r²SCAN run on (In,W)O_x-inserted amorphous SiO2/HfO2 (inserted cations: 50% In, 50% W) (remark: a learned potential made the glass) finished: V_th shift = -0.242 V, extra thickness = 3.43 angstrom, relative energy per cation (crystalline oxide = 0) = 0.218 eV